Ni₂SiP [Pmc2₁, no. 26]; the RPA on formation and cohesion (on r²SCAN's orbitals); formation energy by the RPA -0.33 eV per atom; cohesive energy by the RPA 4.41 eV per atom
Al3SbTe3 [R3m]; the RPA on formation and cohesion (on r²SCAN's orbitals); formation energy by the RPA -0.51 eV per atom; cohesive energy by the RPA 3.23 eV per atom